DFT results

GGA-PBE predicts that monoclinic SnC2O4 (No. 15) has a mass per unit volume of 2.87 g/cm³, a ΔE vs. competing phases of 76 meV atom⁻¹ and a cohesive energy Ec of 5.68 eV per atom. r²SCAN gives tetragonal Mg2Pd3PtCu2 (No. 119) a ΔHf of -0.50 eV per atom. r²SCAN predicts that rhombohedral AlTiO3I (No. 148) has a mass per unit volume of 3.28 g/cm³ and a cohesive energy Ec of 5.71 eV per atom. GGA-PBEsol gives trigonal WSiC2 (No. 156) a D(E) averaged from about 0.2 eV below to about 0.2 eV above EF of 0.266 states/eV per atom, a ⟨vF⟩ of 4.627 10⁵ m/s, an arithmetic mean of the Voigt and Reuss shear moduli of 110.9 GPa, a polycrystalline Young's modulus (Hill) of 287.4 GPa, an elastic stiffness c11 of 412.7 GPa and an elastic stiffness c12 of 137.5 GPa. GGA-PBEsol predicts that tetragonal TlScSe2 (No. 140) has a lowest Γ-point phonon frequency excluding acoustic modes (imaginary reported as negative) of 16.72 1/cm. r²SCAN+rVV10 gives orthorhombic HgIBr (No. 24) a volume per atom of 36.6 Å³/atom. r²SCAN+rVV10, from the optical spectrum gives orthorhombic Li2La2Ge3 (No. 63) (wavelength: 633, thickness: 10) a free-carrier plasma frequency ωp of 1.73 eV. GGA-PBE predicts that NaBiSe2 (R-3m) (on the lattice of NaInSe2) has an electron band mass of 0.17 m_0. r²SCAN+rVV10 predicts that monoclinic Bi2ReO6F (No. 9) has a mass per unit volume of 8.52 g/cm³, a ΔE vs. competing phases of 35 meV atom⁻¹ and a cohesive energy Ec of 4.81 eV per atom. r²SCAN+rVV10 predicts that monoclinic LiAuTe4 (No. 13) has a total magnetic moment per atom of 0.00 μB per atom. GGA-PBEsol gives gamma-TiAl (P4/mmm) (at 8 GPa) a volumetric strain of -5.757 %. AMSET in r²SCAN with spin-orbit coupling gives rhombohedral Cs2TlAsO3 (No. 160) (temperature: 300, carriers: holes, doping: 19) an AMSET-calculated hole mobility μh at room temperature of 17 cm²/(V s), a p-type Seebeck coefficient S (10¹⁹ cm⁻³, 300 K, AMSET) of 196 μV K⁻¹ and a p-type PF_max (AMSET, 300 K) of 3.1 μW/(cm K²). GGA-PBEsol predicts that tetragonal BaS3 (No. 113) ((110) biaxial strain, ε∥ = -3%, ε⊥ = 0) has a mean NN distance of 2.337 Å, a smallest first-neighbour distance of barium of 3.118 Å and a longest Ba bond length in the first coordination shell of 3.451 Å. r²SCAN predicts that LaYSi4 (P6/mmm) has a density of states at the Fermi energy of 0.43 per eV per atom. r²SCAN+rVV10 predicts that monoclinic KGdCuI5 (No. 15) has a ΔHf of -1.22 eV per atom. r²SCAN predicts that orthorhombic TiMoN2 (No. 44) (biaxial ε∥ = -0.8%, (001) plane) has a strain energy of 3.470 meV atom⁻¹ and a mean biaxial stress (tension positive) of -6.817 GPa.